## ordered PtI0.5Br3.5 [P1]
HSE06+D3 results
magnetic moment: 0.00 Bohr magnetons per atom

## MgSiTe3 [Fdd2]
r²SCAN+rVV10 results
magnetic moment: 0.00 Bohr magnetons per atom

## Po2Rb6S [P-62m]
r²SCAN+rVV10 results
magnetic moment: 0.00 Bohr magnetons per atom

## CrF5K2 [P4/mmm]
r²SCAN+U results
magnetic moment: 0.00 Bohr magnetons per atom

## CuZnTeI [P3m1]
DFT-PBE results
magnetic moment: 0.00 Bohr magnetons per atom

## BaCd [Pm-3m]
DFT (r2SCAN) results
magnetic moment: 0.00 Bohr magnetons per atom

## CaGe2Li [Pnma]
r²SCAN+rVV10 results
magnetic moment: 0.00 Bohr magnetons per atom

## B2O6RbSb [Cc]
DFT (r2SCAN) results
magnetic moment: 0.00 Bohr magnetons per atom

## Ni2SiSr [Pmmn]
DFT (r2SCAN) results
magnetic moment: 0.00 Bohr magnetons per atom

## CoSiTa [Pnma]
DFT (r2SCAN) results
magnetic moment: 0.00 Bohr magnetons per atom

## Al3Te5Tl [Cmc21]
r²SCAN+rVV10 results
magnetic moment: 0.00 Bohr magnetons per atom

## BeLiPt2 [P-6m2]
DFT (r2SCAN) results
magnetic moment: 0.00 Bohr magnetons per atom